[DFT (r2SCAN)] NiGe/CdZnTe2(110) Schottky junction: interface energy = 1.11 J/m²
[r2SCAN + spin-orbit coupling] C2H5LiS (lithium ethanethiolate) (space group #14), n-type carriers: highest power factor over relaxation time (300 K) = 4.0 ×10¹⁰ W/(m K² s), highest power factor over relaxation time (600 K) = 11 ×10¹⁰ W/(m K² s), highest power factor over relaxation time (900 K) = 17 ×10¹⁰ W/(m K² s)
[r2SCAN shifted to the HSE06 gap] SrBOF3 (space group #14): onset of direct absorption at 1 per μm = 9.57 eV, computed onset above band gap = 0.66 eV, onset of direct absorption at 10 per μm = 10.38 eV, direct absorption at 589 nm = 0.00 per μm, efficiency of an ideal solar cell 0.5 μm thick by direct absorption = 0.0 %
[r2SCAN+U] CaZnMnF6 (space group #163): shear modulus = 32.3 GPa, Young's modulus = 86.1 GPa, Poisson ratio = 0.33, density = 3.89 g/cm³, hydrostatic bulk modulus = 80.5 GPa, universal anisotropy index = 0.94
[r2SCAN with HSE06 band edges] CaAgScS3 (space group #11), iron substituting for scandium, defect formation energy minimized over growth conditions: formation energy with Fermi level at valence band top (charge +1) = 1.01 eV, formation energy with Fermi level at valence band top (charge 0) = 0.59 eV, formation energy with Fermi level at valence band top (charge -1) = 1.14 eV, formation energy with Fermi level at valence band top (charge -2) = 2.64 eV, formation energy with Fermi level at valence band top (charge -3) = 4.69 eV
[r2SCAN+rVV10] RbPrHgTe3 (space group #63): nearest neighbours (Hg–Te) = 2.80 Å, nearest neighbours (Pr–Te) = 3.21 Å, nearest neighbours (Rb–Te) = 3.65 Å
[DFT (r2SCAN)] Ag2AuZn6 (space group #15): field gradient Vzz (Ag) = -3.76 ×10²¹ V/m², field gradient's asymmetry (Ag) = 0.10
[r2SCAN shifted to the HSE06 gap] Rb3PuV2O8 (space group #164): computed onset above band gap = 0.11 eV, onset of direct absorption at 10 per μm = 2.83 eV, direct absorption at 589 nm = 0.00 per μm, efficiency of an ideal solar cell 0.5 μm thick by direct absorption = 12.2 %
[r2SCAN+U] Sr2CoMoO6 (space group C2/m): nearest neighbours (Mo–O) = 1.91 Å, nearest neighbours (Co–O) = 2.08 Å, nearest neighbours (Sr–O) = 2.53 Å
[r2SCAN+rVV10] P63/mmc MoS2(0001) on F-43m AlP(110): work of separation = 0.25 J/m², shortest distance across = 3.32 Å, interface dipole = 0.06 eV
[DFT (r2SCAN)] Sr7Hf(BO3)6 (space group R-3): energy above hull = 0.0 meV/atom, cohesive energy = 6.48 eV/atom, density = 4.48 g/cm³, formation energy with spin-orbit coupling = -3.131 eV/atom
[DFT (r2SCAN)] Cu2TeSe (space group #160): states at Fermi level with spin-orbit coupling = 0.78 per eV per atom
[r2SCAN + spin-orbit coupling] Hf2ZrNiPd3As4 (space group #6) (remark: The undoped crystal's own electrons and holes change the coefficient by 10 μV/K or more up to 10²⁰ per cm³ at 300 K, up to 10²¹ at 600 K and up to 10²¹ at 900 K, and the second set's often at heavier doping and lower temperature too. Those values, of which some even have their sign reversed, hang on the overlap, and on giving electrons and holes the same relaxation time. r2SCAN can close a real gap. HSE06 gives these bands no gap): undoped Seebeck coefficient (best conducting, 300 K) = -2 μV/K, undoped Seebeck coefficient (best conducting, 600 K) = 9 μV/K, undoped Seebeck coefficient (best conducting, 900 K) = 20 μV/K, undoped Seebeck coefficient (second, 300 K) = -1 μV/K, undoped Seebeck coefficient (second, 600 K) = -2 μV/K, undoped Seebeck coefficient (second, 900 K) = -8 μV/K
[hybrid DFT (HSE06)] CaFe4(AsO4)2(SO4)4 (space group #2): computed least direct gap = 3.81 eV, computed band gap with spin-orbit coupling = 3.77 eV
[DFT-PBEsol] NiAuIn (space group #74): volume = 17.9 Å³ per atom
[r2SCAN+U] Ta3VO8 (space group Cm): magnetic moment = 0.00 μB per atom
[DFT (r2SCAN)] YSc2N (space group #166): states at the Fermi level per eV per atom of its element (Y 4d) = 0.90, states at the Fermi level per eV per atom of its element (Sc 3d) = 0.91, states at the Fermi level per eV per atom of its element (N 2p) = 0.035
[DFT (r2SCAN)] CrPaS4 (space group #15): site moments (Cr) = 2.68 μB, site moments (Pa) = 0.09 μB
[r2SCAN+U] CuTi2O2(PO4)2 (space group P21/c): free path beyond which half of the heat is carried at 300 K by the Boltzmann equation in r2SCAN+U = 12.9 nm, share of the heat-carrying phonons' scattering that is by four-phonon collisions at 300 K by the Boltzmann equation in r2SCAN+U = 19.0 %, share of the lattice thermal conductivity in r2SCAN+U at 300 K that is left in grains of 50 nm = 75.4 %
[WC] YCuS2 (space group #62), arsenic substituting for sulfur (4-fold site), site fraction 1/16 (remark: doubtful: it includes the strain energy of another functional's geometry): substitution energy = 2.99 eV
[r2SCAN + spin-orbit coupling] TiMnCu4In2 (space group #123): orbital moments (spins along c, Ti) = -0.002 μB, orbital moments (spins along a, Ti) = -0.005 μB
[DD-r2SCANH with spin-orbit coupling] AgHg2AlS4 (space group #121): computed band gap = 1.77 eV
[r2SCAN+rVV10] (101)-oriented Ba3InP3 surface (space group #62), top layer Ba (out of Ba2P), then BaP (out of Ba2P) and P: outer atoms move out from slab middle (Ba) = 0.07 Å
[DFT (r2SCAN)] (001)-oriented CuAl3As2Se2 surface (space group #115) (remark: may be polar): surface energy = 1.13 J/m²
[r2SCAN+rVV10] Pr2TeS (space group R3m) (remark: 4f moments left out): magnetic moment = 0.00 μB per atom
[DFT (r2SCAN)] Y3InN (space group #221): field gradient Vzz (Y) = -15.3 ×10²¹ V/m², field gradient's asymmetry (Y) = 0.00, field gradient Vzz (In) = 0.00 ×10²¹ V/m², field gradient Vzz (N) = 0.00 ×10²¹ V/m²
[DFT (r2SCAN)] K2AlF5 (potassium pentafluoroaluminate) (space group #123): field gradient Vzz (K) = 1.46 ×10²¹ V/m², field gradient's asymmetry (K) = 0.18, quadrupole coupling size (K) = 2.14 MHz, highest NQR line (K) = 1.07 MHz, field gradient Vzz (Al) = 2.61 ×10²¹ V/m², field gradient's asymmetry (Al) = 0.00
[DFT (r2SCAN)] CoPtSi4 (space group R-3m): mean interband ε2 from 800 to 2500 nm = 27
[hybrid DFT (HSE06)] C9H3N3 (space group #4): computed least direct gap = 4.53 eV, computed band gap with spin-orbit coupling = 4.52 eV
[r2SCAN+rVV10 shifted to the HSE06 gap] Rb2NaLuI6 (space group Fm-3m): onset of direct absorption at 10 per μm = 4.80 eV, direct absorption at 589 nm = 0.00 per μm, efficiency of an ideal solar cell 0.5 μm thick by direct absorption = 0.0 %
[r2SCAN+rVV10] Mg3As2 (space group Ia-3): magnetic moment = 0.00 μB per atom
[r2SCAN with HSE06 band edges] WN2 (tungsten dinitride) (space group #227), lithium at an interstitial site: transition level above valence band (+1/0) = 1.37 eV, transition level below conduction band (+1/0) = 0.00 eV